Computed values

Q: What does PBE give for KTlBr2 (P-3m1, No. 164)?
A: The conventional cell volume (Z = 1) is 153.0 Å³.

Task: estimate the r2SCAN result for Ti3CrB4 (R-3m, No. 166).
Answer: conventional cell volume (hexagonal axes) 259.5 Å³, number of atoms in the cell 24 and volume per atom 10.81 Å³

Q: What does r2SCAN give for Co3Ni (Pm-3m, No. 221)?
A: The conventional cell volume (4 atoms) is 42.80 Å³ and the volume per atom is 10.70 Å³.

Task: estimate the PBEsol result for Cs2Sn2Br2Cl3I (Amm2, No. 38).
Answer: conventional cell volume 736.3 Å³ and number of atoms in the cell 20

Q: What does r2SCAN give for HfVSi4 (Amm2, No. 38)?
A: The conventional cell volume (Z = 2) is 174.5 Å³ and the volume per atom is 14.55 Å³.

Task: estimate the r2SCAN+U result for MnB2O4 (Pbcn, No. 60).
Answer: conventional cell volume (Z = 4) 285.6 Å³

Task: estimate the PBEsol result for InAl5SbAs5 (Pmm2, No. 25).
Answer: conventional cell volume (Z = 1) 296.2 Å³

Task: estimate the MACE-MPA-0 (machine-learned potential) result for Zr2NiSn (P21/m).
Answer: conventional cell volume 160.9 Å³, number of atoms in the cell 8 and volume per atom 20.12 Å³

Q: What does r2SCAN+rVV10 give for Sr3PbTe4 (P4/mmm, No. 123)?
A: The conventional cell volume is 291.0 Å³, the number of formula units Z is 1 and the volume per atom is 36.37 Å³.

Task: estimate the PET-MAD (a learned potential that was trained on r2SCAN), at its own relaxed structure and not DFT's result for CaNb2O6 (Pbcn).
Answer: conventional cell volume 451.1 Å³ and number of formula units Z 4

Q: What does PBEsol give for LiAuSb (P-43m, No. 215)?
A: The conventional cell volume (Z = 4) is 260.3 Å³.

Task: estimate the PBE result for Zr3Mo3P2S (P-62m, No. 189).
Answer: conventional cell volume 143.3 Å³, number of formula units Z 1 and volume per atom 15.92 Å³